Simulation summary

We ran r2SCAN on NiPtRh3 (space group C2/m) and found that its per-atom electron population of the occupied Ni(3d) states is 8.7, its occupied Ni 3d band centre relative to E_F is -2.12 eV, its per-atom electron population of the occupied Rh(4d) states is 8.2, its occupied Rh 4d band centre relative to E_F is -3.05 eV, its per-atom electron population of the occupied Pt(5d) states is 8.9 and its occupied Pt 5d band centre relative to E_F is -3.90 eV. We ran r2SCAN on BaIr2GaAs (space group I4mm) and found that its per-atom electron population of the occupied Ga(4p) states is 2.4, its occupied Ga 4p band centre relative to E_F is -3.17 eV, its per-atom electron population of the occupied As(4s) states is 1.7, its occupied As 4s band centre relative to E_F is -12.09 eV, its per-atom electron population of the occupied As(4p) states is 3.7 and its occupied As 4p band centre relative to E_F is -4.63 eV.